rubidium copper sulfide (Rb3CuS2) (R-3c, No. 167) | r2SCAN+rVV10 | E_form -1.06 eV/atom
FeSeS (P2/m, No. 10), 1 + 1 superlattice | rSCAN (remark: doubtful: it includes the strain energy of another functional's geometry) | E_form -0.36 eV/atom
Ag-Au-Be compound AgAuBe68 (P3, No. 143) | DFT (r2SCAN) | E_form 0.02 eV/atom
barium indium telluride (BaIn2Te4) (Cccm, No. 66) | HSEsol | E_form -0.94 eV/atom
disodium tetrachloropalladate (Na2PdCl4) (P4/mmm, No. 123) | r2SCAN+rVV10 | E_form -1.50 eV/atom
ThSiTe (Imm2, No. 44) | r2SCAN+rVV10 | E_form -1.05 eV/atom
PdMoF5 (Amm2) | r2SCAN+U | E_form -2.08 eV/atom
Ba-Pt-Cd compound Ba2Pt2Cd (Immm, No. 71) | DFT-PBE | E_form -0.66 eV/atom
Ca-Pb compound Ca5Pb3 (P63/mcm, No. 193) | DFT-PBE | E_form -0.53 eV/atom
cadmium hafnium nitride (CdHf2N3) (R-3m, No. 166) | r2SCAN+rVV10 | E_form -1.38 eV/atom
SnSiO4 (Cmmm) | MACE-MPA-0 (machine-learned potential) | E_form -2.18 eV/atom
Hg3Sb2F12 (P-1, No. 2) | r2SCAN+D4 | E_form -2.09 eV/atom
NbI3Br2 (P-1, No. 2) | r2SCAN+D4 | E_form -0.73 eV/atom
ZnKHF2 (P4/mmm, No. 123) | r2SCAN+rVV10 | E_form -1.98 eV/atom
CuBa2S2Br2 (I4/mmm, No. 139) | r2SCAN+rVV10 | E_form -1.89 eV/atom
niobium molybdenum oxide (NbMoO4) (I41md, No. 109) | r2SCAN+U | E_form -2.59 eV/atom